Computed values

## AuPtYZn (R3m, #160)
r2SCAN results
absorptive part of the interband relative permittivity at 3 eV: 9.0
absorptive part of the interband relative permittivity at 5 eV: 5.6

## B2 cobalt monoaluminide
r2SCAN results
absorptive part of the interband relative permittivity at 0.5 eV: 23
absorptive part of the interband relative permittivity at 0.75 eV: 23
absorptive part of the interband relative permittivity at 1 eV: 22
absorptive part of the interband relative permittivity at 1.25 eV: 22
absorptive part of the interband relative permittivity at 1.5 eV: 18
absorptive part of the interband relative permittivity at 2 eV: 18

## Al13La4 (C2/m, #12)
r2SCAN results
absorptive part of the interband relative permittivity at 0.5 eV: 87
absorptive part of the interband relative permittivity at 0.75 eV: 63
absorptive part of the interband relative permittivity at 1 eV: 51
absorptive part of the interband relative permittivity at 1.25 eV: 45
absorptive part of the interband relative permittivity at 1.5 eV: 39
absorptive part of the interband relative permittivity at 2 eV: 28

## BiMgO6Te (P-31c, #163)
r2SCAN results
absorptive part of the interband relative permittivity at 0.5 eV: 0.01
absorptive part of the interband relative permittivity at 0.75 eV: 0.00
absorptive part of the interband relative permittivity at 1 eV: 0.24
absorptive part of the interband relative permittivity at 1.25 eV: 1.3
absorptive part of the interband relative permittivity at 1.5 eV: 1.7
absorptive part of the interband relative permittivity at 2 eV: 1.8